Co2SiP4 (Fd-3m, #227) by r²SCAN => magnetic moment 0.00 μB per formula unit
Cd2Nb2O7 (cadmium pyroniobate) (I4_1md, #109) by r²SCAN => total spin moment 0.00 μB per formula unit
B8 barium oxide by HSE06 => total spin moment 0.00 μB/formula unit
VTiP4O14 (P1, #1) by PBE (remark: another spin order may be lower) => magnetic moment per formula unit 1.0 μB
Ni2B (I4/mcm) by r2SCAN+rVV10 => net magnetic moment 0.00 μB/formula unit
Cd2Hg2MgTe5 (Cm, #8) by r²SCAN => total spin moment per formula unit 0.00 μB
LiLa2RuO6 (C2/m) by HSEsol (remark: not the ground state) => net moment 3.0 μB per formula unit
WSb2F (P3, #143) by r2SCAN+rVV10 => magnetic moment 0.00 μB/formula unit
Mg3Dy (Pm-3m, #221) by PBE (remark: 4f moments left out) => net moment per formula unit 0.00 μB
GaCo5Fe2 (P4/mmm, #123) by r²SCAN => total spin moment 14.63 μB per formula unit
Heusler MnRh2Ge by r2SCAN+rVV10 => total spin moment per formula unit 5.01 μB
CuBaB2O5 (C2, #5) by r2SCANh => total magnetic moment 1.00 μB per formula unit
Ga2Pd2U (I4/mmm, #139) by PBEsol => magnetic moment per formula unit 0.00 μB
NpTlO3 (P4/mbm, #127) by r2SCAN+U => net moment 0.00 μB per formula unit
TlHg3Sr4 (P4/mmm, #123) by r²SCAN => total magnetic moment 0.00 μB per formula unit
InTbSb2 (P6_3/mmc, #194) by r2SCAN+rVV10 (remark: 4f moments left out) => magnetic moment 0.00 μB/formula unit
La2InGa2 (Pmmm) by r²SCAN => total spin moment 0.00 μB/formula unit
CuInTe2 (I-42d) by HSE06+D3 => total spin moment 0.00 μB/formula unit
AgKTe (P6_3/mmc, #194) by r²SCAN => total magnetic moment 0.00 μB/formula unit
AlCoFe2C (P4/mmm, #123) by PBEsol (remark: other calculations of this phase find no net moment) => total magnetic moment 1.83 μB per formula unit
BeOsSi (P4/nmm, #129) by r²SCAN => total spin moment per formula unit 0.00 μB
Bi2ZnTi5 (I4/mcm, #140) by r²SCAN => magnetic moment 0.00 μB per formula unit
VZrHf2N4 (Pmmm, #47) by PBEsol (remark: another spin order may be lower) => total spin moment per formula unit 1.12 μB
FePtGe2 (P21/m) by r²SCAN => net magnetic moment per formula unit 0.00 μB
ZnPd2Hf2 (P4/mbm, #127) by PBE => total magnetic moment 0.00 μB/formula unit
Ti5Si4 (Pnma, #62) by r²SCAN => magnetic moment 0.00 μB per formula unit
W7B2 (Cmmm, #65) by r²SCAN => magnetic moment 0.00 μB/formula unit
ZnSr2Si3 (Imm2, #44) by r²SCAN => magnetic moment 0.00 μB per formula unit
VO2 (I41/amd) by revTPSS (remark: another spin order may be lower) => magnetic moment 1.00 μB/formula unit
Cs2PuCl6 (dicesium hexachloroplutonate) (P-3m1, #164) by PBEsol => net moment per formula unit 4.00 μB
CuP2MoSe6 (C2, #5) by vdW-DF (remark: another spin order may be lower) => magnetic moment 3.00 μB per formula unit
denningite-type MnCuTe4O10 by r2SCAN+U (remark: the magnetic order is undecided) => total magnetic moment 0.00 μB per formula unit